Computed values

DFT-r2SCAN run on Sc8CN3 in R-3m finished: C11 = 247 GPa, C12 = 62.8 GPa, C13 = 29.8 GPa, C33 = 193 GPa, C44 = 34.2 GPa, C14 = 14.1 GPa
r²SCAN+rVV10 run on Mg3Se2S in Immm, neutral vacant magnesium site, μ_Mg at the Mg-rich limit finished: formation enthalpy = 5.02 eV
DFT-r2SCAN run on Ba2MgP2 in Pnma finished: calculated minimum vertical gap between the valence and conduction bands = 1.36 eV
DFT-HSE06 run on Au2SeS in Cm finished: clamped-ion dielectric permittivity ε(∞) = 11.1, optical index n = 3.33, optical anisotropy Δn = 1.330, reflectance in the transparent region below the gap = 0.290, electronic polarizability = 16.6 Å³ per formula unit
DFT-r2SCAN run on CsLiZn3O4 in Cm finished: magnetization M = 0.00 Bohr magnetons per atom
DFT-r2SCAN run on orthorhombic rubidium perchlorate finished: root mean square displacement (RMSD) of O along the crystallographic a axis at 298 K = 0.214 angstrom, root mean square displacement (RMSD) of O along the crystallographic b axis at 298 K = 0.220 angstrom, rms displacement of O along c at 298 K = 0.206 angstrom
DFT-r2SCAN run on CuAuAl4 in P4/mmm finished: calculated SOC-corrected band gap = 0.00 eV
DFT-HSE06 run on thortveitite-type Sc2Ge2O7 in C2/m finished: calculated minimum vertical gap between the valence and conduction bands = 6.31 eV
DFT-r2SCAN run on Na2PbHgF8 in P2/m finished: ΔE(VB1–VB2) = 0.76 eV
DFT-r2SCAN run on Mg2AsN3 in Cmc21 finished: formation energy from the elements = -0.66 eV per atom
DFT-r2SCAN run on Fe6GaSi in P4/mmm finished: volume-specific absorption cross-section σ_abs/V of a small sphere in H₂O (400–700 nm) = 16 μm²/μm³, volume-specific absorption cross-section σ_abs/V of a small sphere in H₂O (700–1350 nm) = 6.6 μm²/μm³
DFT-r2SCAN run on Pd5TlAs in P4/mmm finished: average on-site IFC (Pd) = 113 N/m, average on-site IFC (Tl) = 114 N/m, average on-site IFC (As) = 170 N/m
mBEEF run on Ba2Te3S in P1 (remark: doubtful: the k-mesh, or the interpolation on it, may be too coarse) finished: calculated energy gap = 0.00 eV
DFT-r2SCAN run on PtBe4Al in P-6m2 finished: volume = 11.0 Å^3/atom
r²SCAN shifted to the HSE06 gap run on Li3SbSe3 in R3c finished: n∞ = 2.44, clamped-ion dielectric permittivity ε(∞) = 5.94, refractive index n (λ = 589 nm) = 2.64, optical birefringence (λ → ∞) = 0.247, birefringence at a wavelength of 589 nm = 0.308, Abbe value = 8.9
DFT-r2SCAN run on Pd7PtAg4 in P-1 finished: Pd 4d contribution to N(EF) in states per eV per Pd atom = 1.16, Pt 5d contribution to N(EF) in states per eV per Pt atom = 1.87, Ag 4d contribution to N(EF) in states per eV per Ag atom = 0.089